Simulation summary

Within r²SCAN+rVV10, ML PtSe2/Sn(100) is found to have an unrelaxed interfacial cleavage energy of 0.492 J m⁻², a vertical distance between the monolayer and the surface of 2.98 Å, a contact work function of 4.16 eV and a change in vacuum level upon adsorption of the 2D material of 0.629 eV. monolayer PdSe2 on Pt(111) was studied in r²SCAN+rVV10 (remark: the sheet didn't stay whole), where its unrelaxed interfacial cleavage energy equals 1.75 J m⁻², its vertical distance between the monolayer and the surface equals 2.20 Å, its contact work function equals 5.85 eV and its change in vacuum level upon adsorption of the 2D material equals -0.755 eV. Within r²SCAN+rVV10, ML BiOCl/PtTe2 is found to have an unrelaxed interfacial cleavage energy of 0.218 J m⁻², a vertical distance between the monolayer and the surface of 3.41 Å, a contact work function of 4.39 eV and a change in vacuum level upon adsorption of the 2D material of 0.111 eV. Within r²SCAN+rVV10, monolayer h-BN on TaS2 is found to have an unrelaxed interfacial cleavage energy of 0.278 J m⁻², a vertical distance between the monolayer and the surface of 3.35 Å, a contact work function of 6.131 eV and a change in vacuum level upon adsorption of the 2D material of -0.202 eV. ML GaTe/Tl(0001) was studied in r²SCAN+rVV10, where its unrelaxed interfacial cleavage energy equals 0.387 J m⁻², its vertical distance between the monolayer and the surface equals 3.30 Å and its contact work function equals 3.57 eV. Within r²SCAN+rVV10, ML GeS/Cr(110) (remark: the sheet didn't stay whole) is found to have an unrelaxed interfacial cleavage energy of 5.17 J m⁻², a contact work function of 5.18 eV and a change in vacuum level upon adsorption of the 2D material of 0.528 eV.